We ran optB86b-vdW on WSBr4 in I4 and found that its ferroelectric double-well depth is 93.8 meV per atom and its polarization switching barrier is 93.8 meV per atom.
When Rb₆HgS₄ in P6₃mc is calculated with r2SCAN+rVV10, an upper bound, the ferroelectric double-well depth is 41.8 meV per atom and the polarization switching barrier is 41.8 meV per atom.
We ran r2SCAN+rVV10, an upper bound on MnSn₂F₆ in Fmm2 and found that its ferroelectric double-well depth is 34.9 meV per atom and its polarization switching barrier is 34.9 meV per atom.
We ran r2SCAN meta-GGA on WO₃ in Ima2 and found that its ferroelectric double-well depth is 26.0 meV per atom and its polarization switching barrier is 26.0 meV per atom.
We ran r2SCAN+rVV10 on MoO₃·H₂O in P2₁ and found that its ferroelectric double-well depth is 108.4 meV per atom.
We ran r2SCAN+rVV10, an upper bound on CaSn2F6 in Fmm2 and found that its ferroelectric double-well depth is 57.2 meV per atom and its polarization switching barrier is 57.2 meV per atom.
We ran r2SCAN+rVV10, an upper bound on LaAs2 in Cc and found that its ferroelectric double-well depth is 59.2 meV per atom and its polarization switching barrier is 59.2 meV per atom.
We ran r2SCAN, an upper bound on ordered NaCd₀.₇₅Zn₀.₂₅F₃ in R3 and found that its ferroelectric double-well depth is 11.0 meV per atom.